Calculated properties

clausthalite (PbSe) | PBEsol | αV/3 (300 K): 19.71 10⁻⁶/K | thermodynamic Grüneisen parameter γth at 300 K: 2.213 | Cp(300 K): 51.08 J/(mol K) | entropy (298.15 K): 101.58 J/(mol K) [measured: linear thermal expansion coefficient = 19.4 10⁻⁶/K (298 K), Grüneisen parameter = 1.65 (NaCl type), heat capacity = 50.2 J/(mol K) (cubic, 298 K), standard entropy = 102.5 J/(mol K) (298 K)]
NiRhCu14 in Amm2 | r²SCAN | hull distance: 19 meV atom⁻¹ | atomization energy per atom: 4.02 eV/atom | N(EF): 0.44 per eV per atom | Sommerfeld parameter γ from the bare DOS at EF: 16.8 mJ/(mol K²) | density: 9.44 g/cm3
ThCr2Si2-type BaRh2As2 | PBEsol+DMFT | electronic specific-heat coefficient γ: 8.775 mJ/(mol K²)
Al4Sb3As in #215 | r2SCAN+rVV10, harmonic | highest r2SCAN phonon frequency: 360 cm-1 | r2SCAN vibrational entropy at 298 K: 247.2 J/(mol K) | frequency of the leading phonon instability in r²SCAN (negative, 0 if no mode is unstable): 0 cm-1 | RMS displacement of Sb along one axis at 0 K (r2SCAN): 0.0388 Å | Sb phonon band center from r2SCAN: 123 cm-1 | average force constant of the Sb atoms from the r2SCAN meta-GGA: 155 N/m
Ba2Pt6GaGe in #166 | r²SCAN | hull distance: 37 meV atom⁻¹ | atomization energy per atom: 5.26 eV/atom | N(EF): 0.49 per eV per atom | Sommerfeld parameter γ from the bare DOS at EF: 11.5 mJ/(mol K²) | density: 12.06 g/cm3 | SOC-corrected formation energy: -0.732 eV/atom
CrSnO4 in #119 | r2SCAN+U | hull distance: 162 meV atom⁻¹ | N(EF): 0.05 per eV per atom | Sommerfeld parameter γ from the bare DOS at EF: 0.78 mJ/(mol K²) | density: 5.36 g/cm3 | SOC-corrected formation energy: -1.857 eV/atom
CaHfIr2 in P4/mmm | r²SCAN | hull distance: 0.0 meV atom⁻¹ | atomization energy per atom: 6.45 eV/atom | N(EF): 0.29 per eV per atom | Sommerfeld parameter γ from the bare DOS at EF: 2.76 mJ/(mol K²) | density: 13.5 g/cm3 | SOC-corrected formation energy: -0.759 eV/atom
HfZnGaAl in #47 | r²SCAN | hull distance: 2 meV atom⁻¹ | atomization energy per atom: 3.99 eV/atom | N(EF): 0.22 per eV per atom | Sommerfeld parameter γ from the bare DOS at EF: 2.12 mJ/(mol K²) | density: 8.73 g/cm3 | SOC-corrected formation energy: -0.424 eV/atom